First-principles data

Crystal  Symmetry  Functional  Result
Ti4ZnSiC2  P-6m2  PET-OMat-S (machine-learned potential)  unit-cell volume (8 atoms) 107.4 Å³; volume per atom 13.42 Å³
Fe8Rh3Pd  Immm  r²SCAN  unit cell volume 311.0 Å³; number of atoms in the cell 24